Calculated properties

HSE06 gives AlRhMo₂ in P4/mmm (on the lattice of Mo2RhCo) a bulk modulus of 344 GPa.
r2SCAN gives Rh₁₂NiMn₃ in P4/mmm a bulk modulus of 226 GPa.
r2SCAN predicts that La2NiIr2 in Immm has a bulk modulus of 117 GPa.
PBEsol gives Ru₂SrO₆ in P3̄1m a bulk modulus of 101 GPa.
PBEsol predicts that ZrTiBSe in P-6m2 has a bulk modulus of 146 GPa.
r2SCAN+rVV10 gives In3S4 in R-3m a bulk modulus of 44 GPa.
r2SCAN predicts that RbTlO2 in R-3m has a bulk modulus of 83 GPa.
r2SCAN+rVV10 gives CdP₂ in I4₁22 a bulk modulus of 56 GPa.
r2SCAN gives Mn₃NiN₄ in Pm3̄m a bulk modulus of 223 GPa.
r2SCAN predicts that Ag8Ga in I4/mmm has a bulk modulus of 102 GPa.
r2SCAN gives AgLaC in C2/m a bulk modulus of 66 GPa.
r2SCAN+rVV10 gives Ba3Ge2P4 in C2/c a bulk modulus of 45 GPa.
PBEsol predicts that MgBaCO₃F₂ in P6₃/m has a bulk modulus of 67 GPa.
r2SCAN predicts that TlLu₃C in Pm3̄m has a bulk modulus of 94 GPa.
r2SCAN predicts that Y3Pd2Pt in P21/m has a bulk modulus of 97 GPa.
r2SCAN predicts that MoTi₃Bi₆O₁₈ in P1 has a bulk modulus of 72 GPa.